Computed values

| compound | space group | case | functional | result |
|---|---|---|---|---|
| Nb1 O4 Ta1 | C2/m | Co$_\text{i}$ defect | the study of a defect (r2SCAN, against HSE06's band edges) | defect formation energy E$_{f}$ (E$_{F}$ at midgap, most favorable chemical potentials) 3.10 eV; formation energy of the interstitial with the Fermi level at midgap, referenced to the pure element 3.10 eV |
| Ba1 Hg1 O2 | P6$_{3}$22 | K$_\text{Ba}$ defect | the study of a defect (r2SCAN+rVV10, against HSE06's band edges, with one trapped carrier's self-interaction removed) | defect formation energy E$_{f}$ (E$_{F}$ at midgap, most favorable chemical potentials) 0.45 eV |
| B1 CdO | - | N$_\text{i}$ defect | the study of a defect (r2SCAN, against HSE06's band edges) | defect formation energy E$_{f}$ (E$_{F}$ at midgap, most favorable chemical potentials) 4.08 eV; formation energy of the interstitial with the Fermi level at midgap, referenced to the pure element 3.05 eV |
| MgHgTe2 | R3m | Cs on Mg's site | the study of a defect (r2SCAN+rVV10, against HSE06's band edges, with one trapped carrier's self-interaction removed) | defect formation energy E$_{f}$ (E$_{F}$ at midgap, most favorable chemical potentials) 2.06 eV; ΔH$_{f}$ of the defect at E$_{F}$ = E$_{VBM}$ + E$_{g}$/2 on its energetically preferred site, in its most favorable growth limit 2.06 eV |